Calculated properties

At the HSE06 level, SrGeF6 in R-3m shows a computed minimum direct band gap of 8.35 eV and a computed band gap including spin-orbit coupling of 8.36 eV.
According to HSE06, tetragonal praseodymium technetium oxide (Pr2TcO5) in I4/m, No. 87 (remark: 4f levels left out) has a computed minimum direct band gap of 1.97 eV and a computed band gap including spin-orbit coupling of 1.89 eV.
At the r2SCAN+rVV10 level, CdZnSn2Sb4 in I-4 shows a computed minimum direct band gap of 0.06 eV and a computed band gap including spin-orbit coupling of 0.00 eV.
According to HSE06, hexagonal Cl3La4NS3 in P63mc, No. 186 has a computed minimum direct band gap of 4.05 eV and a computed band gap including spin-orbit coupling of 4.03 eV.
At the r2SCAN+rVV10 level, triclinic Cl6ILi2Na in P1, No. 1 shows a computed minimum direct band gap of 2.41 eV and a computed band gap including spin-orbit coupling of 2.27 eV.
According to r2SCAN+rVV10, rhombohedral thallium ruthenium chloride (TlRuCl6) in R-3m, No. 166 has a computed minimum direct band gap of 0.76 eV and a computed band gap including spin-orbit coupling of 0.76 eV.
At the r2SCAN+rVV10 level, monoclinic cesium thallium osmium chloride (CsTl2OsCl8) in P2/m, No. 10 shows a computed minimum direct band gap of 0.45 eV and a computed band gap including spin-orbit coupling of 0.23 eV.
At the HSE06+D3 level, BiSbOSe2 in C2/m shows a computed minimum direct band gap of 1.31 eV, a computed band gap including spin-orbit coupling of 0.94 eV, a mass density of 7.31 g/cm³ and an E_hull (compound itself excluded from the hull) of 14 meV atom⁻¹.
According to HSE06, monoclinic As2P3Se9 in P21/c, No. 14 has a computed minimum direct band gap of 2.25 eV.
According to r²SCAN, orthorhombic cerium scandium tungsten oxide (CeSc2WO8) in Cmmm, No. 65 has a computed minimum direct band gap of 2.07 eV and a computed band gap including spin-orbit coupling of 1.97 eV.
According to HSE06, enargite-type Cu3S4Sb has a computed minimum direct band gap of 0.48 eV, a computed band gap including spin-orbit coupling of 0.48 eV and a computed SOC-corrected minimum direct gap of 0.48 eV. When Cu3S4Sb (famatinite, I-42m) is measured, the band gap is 0.74 eV (298 K).
At the HSE06 level, monoclinic LiNa3O6RuZn in C2, No. 5 shows a computed minimum direct band gap of 0.63 eV.